{"formula": "amorphous Ti88Sr12 oxide", "xc": "r²SCAN+rVV10", "remark": "a learned potential made the glass", "lattice vibrational entropy at 300 K [k_B per atom]": 2.15, "ZPVE [meV atom⁻¹]": 72.7}
{"formula": "MnPt9Ga2", "sg": "P4/mmm", "xc": "DFT (r2SCAN)", "energy above the convex hull [meV atom⁻¹]": 23, "cohesive energy [eV per atom]": 5.47, "D(EF) [per eV per atom]": 0.79, "unenhanced Sommerfeld coefficient γ [mJ/(mol K²)]": 22.4, "mass per unit volume [g/cm³]": 18.05, "energy of formation including the spin-orbit interaction [eV per atom]": -0.441}
{"formula": "CuAl with Pt substituted for 3 of the 10 Cu atoms", "xc": "DFT (r2SCAN)", "relative formation volume [%]": 0.543, "formation energy [eV/atom]": -0.520, "ΔE vs. competing phases [eV/atom]": 0.042}
{"formula": "Pd₂Te₃", "sg": "R-3m", "xc": "r²SCAN+rVV10", "energy above the convex hull [meV atom⁻¹]": 48, "cohesive energy [eV per atom]": 3.59, "D(EF) [per eV per atom]": 0.51, "unenhanced Sommerfeld coefficient γ [mJ/(mol K²)]": 6.05, "mass per unit volume [g/cm³]": 8.56, "energy of formation including the spin-orbit interaction [eV per atom]": -0.305}